Computed values

crystal & symmetry & case & method & remark & result & lab value \\
\hline
triclinic C18H12N6NiS4 & P-1, no. 2 & - & r2SCAN+rVV10 & - & single-crystal elastic constant C44 9.9 GPa; single-crystal elastic constant C55 5.3 GPa; single-crystal elastic constant C66 10.3 GPa; single-crystal elastic constant C14 -2.7 GPa; single-crystal elastic constant C15 1.6 GPa; single-crystal elastic constant C16 8.5 GPa & - \\
rhombohedral LiTbSe2 & R-3m, no. 166 & Li_i, growth conditions most conducive to defect formation & r2SCAN with HSE06 band edges & - & formation energy E_f of the defect with charge +1 for a Fermi level at the top of the valence band -1.55 eV; formation energy E_f of the defect with charge 0 for a Fermi level at the top of the valence band 0.73 eV & - \\
tetragonal RbClF & I4/mmm, no. 139 & - & r2SCAN & - & average electron effective mass 1.78 m_e & - \\
cesium-intercalated graphite (CsC8) & P6222, no. 180 & - & r2SCAN & metallic, and in good metals electrons carry most of the heat & B/G 1.48; longitudinal wave speed cL 8.13 km s⁻¹; shear sound velocity 4.85 km s⁻¹; average speed of sound 5.37 km s⁻¹; θ_Debye 661 K; lower limit of lattice thermal conductivity 1.7 W m-1 K-1 & CsC8 (phase not stated): Debye temperature = 342.1 K (calorimetric, low-temperature specific heat) \\